Formula & Space group & Functional & Result \\
\hline
NbPb2ScO6 & Amm2, No. 38 & PBE & orientationally averaged electronic relative permittivity εr,∞ 5.999 \\
In3Rh2Li3 & I-42d, No. 122 & r2SCAN & net spin moment 0.00 μB/atom \\
LiGaO2 (lithium gallate) & Pmc2_1, No. 26 & HSE06 & net spin moment 0.00 μB/atom \\
Ni2Sc3Si & Cmcm, No. 63 & r2SCAN & atomic volume 17.0 Å³ per atom \\